Computed values

formula; method; remark; result
bcc Li(100)/delafossite PtCoO₂(01-12), coincidence cell 4; r2SCAN+rVV10; -; "ideal work of separation (W_sep) 2.47 J m⁻²; shortest nearest-neighbour distance across the interface 1.84 Å; work function difference (film minus the substrate) -1.94 eV"
pyrochlore Ca₂Nb₂O₇(110)/cubic BaSnO₃(110); r2SCAN+rVV10; -; "ideal work of separation (W_sep) 1.06 J m⁻²; shortest nearest-neighbour distance across the interface 1.99 Å; interface dipole -0.118 eV"
Fd-3m TiW(110) [bcc (110)] on Fm-3m KBr(100), fit 2; r2SCAN+rVV10; this method failed a lab check: work of separation; ideal work of separation (W_sep) 0.460 J m⁻²
cubic CdTe(110)/tetragonal BaSrTi₂O₆(100) [perovskite (110)]; r2SCAN+rVV10; -; "ideal work of separation (W_sep) 0.568 J m⁻²; shortest nearest-neighbour distance across the interface 2.22 Å; interface dipole 0.715 eV"
cubic HfW₂(100)/orthorhombic Sb₂S₃(100); r2SCAN+rVV10; this method failed a lab check: work of separation; ideal work of separation (W_sep) 3.66 J m⁻²
orthorhombic Sr₂Nb₂O₇(010)/zinc-blende BeTe(110); r2SCAN+rVV10; -; "ideal work of separation (W_sep) 1.04 J m⁻²; shortest nearest-neighbour distance across the interface 1.61 Å; interface dipole -1.67 eV"
C2/c Cu6Sn5(100) on P-4m2 AlInAs2(100) [zincblende (110)]; r2SCAN+rVV10; this method failed a lab check: work of separation; ideal work of separation (W_sep) 1.23 J m⁻²
hexagonal TaSi₂(0001)/orthorhombic BaGeO₃(001); r2SCAN+rVV10; this method failed a lab check: work of separation; ideal work of separation (W_sep) 0.89 J m⁻²
α-SrTa₂O₆(001)/orthorhombic Sb₂S₃(100); r2SCAN+rVV10; -; "ideal work of separation (W_sep) 0.65 J m⁻²; shortest nearest-neighbour distance across the interface 2.32 Å; interface dipole -0.14 eV"
hexagonal WSe₂(0001)/tetragonal TlInSe₂(110); r2SCAN+rVV10; -; "ideal work of separation (W_sep) 0.259 J m⁻²; shortest nearest-neighbour distance across the interface 3.54 Å; interface dipole 0.117 eV"
Ag(001)/wurtzite-type GaN(10−10) stack; r2SCAN+rVV10; this method failed its lab check; "separation work 1.40 J m⁻²; adhesion work (no more than twice the surface energy of the metal) 1.40 J m⁻²; Young–Dupré contact angle 85 degrees"
tetragonal FeNi(101)/rhombohedral Cs₂O(0001); r2SCAN+rVV10; this method failed a lab check: work of separation; ideal work of separation (W_sep) 0.67 J m⁻²
orthorhombic Sb₂Se₃(100)/orthorhombic SrBi₂Ta₂O₉(100); r2SCAN+rVV10; -; "ideal work of separation (W_sep) 0.38 J m⁻²; shortest nearest-neighbour distance across the interface 2.13 Å; interface dipole -0.45 eV"
R-3m RbHoS2(0001) on P63/mmc MoTe2(0001); r2SCAN+rVV10; -; "ideal work of separation (W_sep) 0.217 J m⁻²; shortest nearest-neighbour distance across the interface 3.71 Å; interface dipole -2.16 eV"
orthorhombic YF₃(101)/rhombohedral InSe(0001); r2SCAN+rVV10; -; "ideal work of separation (W_sep) 0.31 J m⁻²; shortest nearest-neighbour distance across the interface 2.86 Å; interface dipole 0.31 eV"
Pm-3m ScAl3(110) on P-3m1 CaMg2N2(10-11); r2SCAN+rVV10; this method failed a lab check: work of separation; ideal work of separation (W_sep) 1.21 J m⁻²
trigonal SiO₂(01-11)/half-Heusler NdPdBi(110); r2SCAN+rVV10; -; "ideal work of separation (W_sep) 1.25 J m⁻²; shortest nearest-neighbour distance across the interface 2.25 Å; interface dipole 0.81 eV"
cubic Li₂S(110)/monoclinic Al₂O₃(100); r2SCAN+rVV10; -; "ideal work of separation (W_sep) 0.653 J m⁻²; shortest nearest-neighbour distance across the interface 2.05 Å; interface dipole 0.0744 eV"
cubic AgBr(100)/rhombohedral Ba₃As₂O₈(0001); r2SCAN+rVV10; -; "ideal work of separation (W_sep) 0.55 J m⁻²; shortest nearest-neighbour distance across the interface 2.26 Å; interface dipole 2.19 eV"
TiAl(101)/rutile-type MgF₂(100) stack; r2SCAN+rVV10; this method failed a lab check: a work of adhesion's change between two substrates; "separation work 0.48 J m⁻²; adhesion work (no more than twice the surface energy of the metal) 0.48 J m⁻²; Young–Dupré contact angle 140 degrees"
rhombohedral NaRhO₂(10-14)/rock-salt MgO(100); r2SCAN+rVV10; -; "ideal work of separation (W_sep) 2.37 J m⁻²; shortest nearest-neighbour distance across the interface 2.05 Å; interface dipole -0.302 eV"
hexagonal TaB₂(0001)/rhombohedral In₆WO₁₂(0001); r2SCAN+rVV10; this method failed a lab check: work of separation; ideal work of separation (W_sep) 2.86 J m⁻²
P4/mmm TiAl(101) on Fm-3m Cs2ZrCl6(111); r2SCAN+rVV10; this method failed a lab check: work of separation; ideal work of separation (W_sep) 0.33 J m⁻²
Fdd2 Ag2O3(110) on Fd-3m Ge(111); r2SCAN+rVV10; -; "ideal work of separation (W_sep) 4.04 J m⁻²; shortest nearest-neighbour distance across the interface 1.73 Å; interface dipole 1.80 eV"
rhombohedral GeTe(11-20)/rhombohedral Bi₂Se₃(0001); r2SCAN+rVV10; -; "ideal work of separation (W_sep) 0.28 J m⁻²; shortest nearest-neighbour distance across the interface 3.14 Å"
Pm-3m Cu3Au(100) on Fm-3m MgO(100); r2SCAN+rVV10; this method failed a lab check: work of separation; ideal work of separation (W_sep) 0.873 J m⁻²
F-43m AlSb(110) on I-42d AgAlTe2(110); r2SCAN+rVV10; -; "ideal work of separation (W_sep) 1.13 J m⁻²; shortest nearest-neighbour distance across the interface 2.64 Å; interface dipole 0.0580 eV"
P41212 Ti5Si4(001) on P63/mmc AuSn(10-11); r2SCAN+rVV10; -; "ideal work of separation (W_sep) 2.74 J m⁻²; shortest nearest-neighbour distance across the interface 2.46 Å"
tetragonal FePd(100)/cubic AcH₂(111); r2SCAN+rVV10; -; "ideal work of separation (W_sep) 2.71 J m⁻²; shortest nearest-neighbour distance across the interface 1.75 Å; work function difference (film minus the substrate) 1.87 eV"
monoclinic AlGa₃N₄(010) [wurtzite (11-20)]/tetragonal InGaP₂(100) [zincblende (110)]; r2SCAN+rVV10; -; "ideal work of separation (W_sep) 1.21 J m⁻²; shortest nearest-neighbour distance across the interface 1.79 Å; interface dipole -0.38 eV"
cubic ThN(100)/orthorhombic HfSi(210); r2SCAN+rVV10; -; "ideal work of separation (W_sep) 2.26 J m⁻²; shortest nearest-neighbour distance across the interface 2.37 Å; work function difference (film minus the substrate) -1.80 eV"
monoclinic HfO₂(11-1)/monoclinic ZrO₂(11-1); r2SCAN+rVV10; -; "ideal work of separation (W_sep) 2.90 J m⁻²; shortest nearest-neighbour distance across the interface 2.04 Å; interface dipole 0.0950 eV"